DFT results

Rb2HgGa2Cl6 (P-1)
functional: r²SCAN+rVV10
E_hull: 77 meV atom⁻¹
cohesive energy: 3.02 eV per atom
crystallographic density Dx: 3.29 g/cm3
ΔHf (incl. SOC): -1.522 eV per atom

Ir2Fe (Cmcm), (021)-oriented surface, Fe-terminated, with Ir beneath
functional: r2SCAN meta-GGA
Fe magnetic moment (topmost sites, within atomic spheres): 3.17 Bohr magnetons

InYLa (P63/mmc)
functional: r2SCAN meta-GGA
reflectance at 450 nm: 49 %
reflectance at 550 nm: 51 %
reflectance at 633 nm: 53 %
reflectance at 650 nm: 53 %

Mo3Nb3Si2 (R32)
functional: r2SCAN meta-GGA
Drude plasma energy ħΩ_p: 3.18 eV
Fermi velocity vF (rms): 4.11 ×10⁵ m/s
λ × ρ0: 20.7 ×10⁻¹⁶ Ω m²
smallest intraband plasma frequency: 3.17 eV
maximum plasma frequency: 3.21 eV
best-axis ρλ: 20.4 ×10⁻¹⁶ Ω m²